DFT results

| compound | symmetry | case | theory | remark | result |
|---|---|---|---|---|---|
| VAu | P4/nmm, tetragonal | - | BEEF-vdW | doubtful: the cells may be in different spin or electronic states, so their differences needn't come from the stated change; without LO-TO splitting | top zone-centre optical mode 249 1/cm |
| LT-zirconium molybdate | - | +2% uniaxial strain along [001] | DFT-HSE06 | - | computed electronic band gap 4.68 eV |
| NiMn<sub>2</sub>SnO<sub>6</sub> | P1, triclinic | - | DFT-HSE06 | - | computed minimum direct energy gap 1.82 eV; computed band gap with SOC 1.82 eV |
| La<sub>2</sub>FeIr<sub>4</sub>Ge<sub>3</sub> | P-4m2, tetragonal | - | DFT-r2SCAN | - | single-crystal elastic constant C11 221 GPa; single-crystal elastic constant C12 137 GPa; single-crystal elastic constant C13 126 GPa; single-crystal elastic constant C33 229 GPa; single-crystal elastic constant C44 63.9 GPa; single-crystal elastic constant C66 63.6 GPa |
| Sr<sub>2</sub>GaNbO<sub>6</sub> | I4/m, tetragonal | hydrogen interstitial defect, in the growth that favours it most | r2SCAN with HSE06 band edges | - | energy of formation for net charge +1 with the electron chemical potential at the VBM -1.31 eV; energy of formation for net charge -1 with the electron chemical potential at the VBM 6.42 eV |
| ZrTiAu<sub>2</sub>Al<sub>2</sub> | C2/m, monoclinic | - | PBEsol+DMFT | - | highest long-lived on-site d-electron moment in the paramagnetic (PM) phase 0.545 Bohr magnetons; largest instantaneous d-shell moment m<sub>inst</sub> 1.720 Bohr magnetons; mass enhancement factor 1.313 |
| Sn(SO3)2 | P21/c | Al on Sn's site | r2SCAN with HSE06 band edges | further charges may be stable | acceptor level (0/−) above E<sub>v</sub> 1.93 eV; acceptor level (0/−) below E<sub>c</sub> 2.45 eV |
| MnIn3Br5 | I4/mcm | - | r2SCAN+U+rVV10 shifted to the HSE06 gap | - | computed absorption onset energy minus bandgap 0.01 eV; direct absorption onset at α = 10 μm⁻¹ 3.10 eV; direct contribution to the absorption coefficient at 589 nm 0.00 per μm; ideal solar cell efficiency for a 0.5 μm thick absorber with direct absorption only 16.1 % |
| I-42d MgSiAs2(001) on I4/mmm Ba2SnO4(001) | - | - | r2SCAN+rVV10 | - | work of separation 0.88 J m-2; shortest interatomic distance across the interface 1.98 Å; interface dipole potential step ΔV 4.02 eV |
| CoCu<sub>3</sub>Al<sub>4</sub>(110) surface | P4/mmm, tetragonal | 4.1 Å film | DFT-r2SCAN | - | workfunction 4.64 eV |
| C<sub>7</sub>H<sub>5</sub>N<sub>5</sub> | P2<sub>1</sub>/m, monoclinic | - | r2SCAN+SOC | - | spin splitting ΔE<sub>VB</sub> 0.00 meV; valence-band spin-splitting coefficient α 0.00 eV Å; conduction-band spin splitting Δ<sub>c</sub> 0.00 meV; spin-splitting strength α in the conduction band 0.00 eV Å |
| NaScTe<sub>4</sub> | P4/nbm, tetragonal | - | r2SCAN+rVV10 | - | distance to the convex hull 55 meV/atom; E<sub>coh</sub> 3.45 eV per atom; mass per unit volume 5.57 g/cm³; ΔH<sub>f</sub> (incl. SOC) -0.878 eV per atom |
| Ag2MnSnSe4 | Pmn21 | - | r2SCAN+rVV10 | - | Pugh's ratio B/G 4.34; v<sub>l</sub> 3.43 km/s; transverse wave speed c<sub>T</sub> 1.44 km/s; v<sub>m</sub> 1.63 km/s; Debye temperature 163 K; minimum phonon thermal conductivity 0.40 W m⁻¹ K⁻¹ |
| AgRh<sub>2</sub>Ir<sub>3</sub>Sb<sub>4</sub>Te<sub>2</sub>Se<sub>6</sub> | P-1, triclinic | - | r2SCAN+rVV10 | - | volume per atom 20.8 Å^3/atom |
| Ca<sub>3</sub>As<sub>2</sub>P | P-62m, hexagonal | at 600 K | r2SCAN+rVV10 | - | frequency at 50% cumulative lattice thermal conductivity for 100 nm grains 69 1/cm; frequency at 90% cumulative lattice thermal conductivity for 100 nm grains 178 1/cm |
| Lu<sub>8</sub>O<sub>8</sub>H<sub>3</sub>F<sub>5</sub> | R3m, rhombohedral | - | SevenNet-l3i5 (machine-learned potential) | - | incompressibility 134 GPa |